DFT results

Pd2PtCo3 [C2/m, No. 12]; GGA-PBEsol; density of states within about 0.2 eV of the Fermi level 1.030 states/eV per atom; spin polarisation near the Fermi level -70.11 %; shear modulus (Hill average) 89.43 GPa; Young's modulus (Hill average) 237.3 GPa; largest spin moment on one atom 1.889 μB; Poisson's ratio (Hill average) 0.327
CoZrSi3 [Cmmm, No. 65]; r2SCAN+rVV10; density of states within about 0.2 eV of the Fermi level 0.292 states/eV per atom